DFT results

We ran r²SCAN on the Gd-Ni-Al compound Gd<sub>3</sub>Ni<sub>8</sub>Al (P6<sub>3</sub>/mmc) and found that its n(Gd 5d) per atom summed over filled states is 2.4, its gadolinium 5d band centre (filled states only, Fermi level at zero) is -2.65 eV, its n(Gd 4f) per atom summed over filled states is 7.1, its gadolinium 4f band centre (filled states only, Fermi level at zero) is -4.83 eV, its n(Ni 3d) per atom summed over filled states is 8.8 and its nickel 3d band centre (filled states only, Fermi level at zero) is -1.88 eV. We ran HSE06 on the cesium rubidium silver fluoride Cs<sub>4</sub>RbAg<sub>3</sub>F<sub>12</sub> (I4/mmm) and found that its computed single-spin-channel band gap is 2.22 eV.